{"compound": "Ti3CrIr12", "space_group": "P4/mmm", "method": "r2SCAN meta-GGA", "Ti 3d orbital occupancy per atom": 2.8, "titanium 3d band centre (filled states only, Fermi level at zero) [eV]": -2.69, "Cr 3d orbital occupancy per atom": 5.0, "chromium 3d band centre (filled states only, Fermi level at zero) [eV]": -2.47, "Ir 5d orbital occupancy per atom": 7.9, "iridium 5d band centre (filled states only, Fermi level at zero) [eV]": -3.45}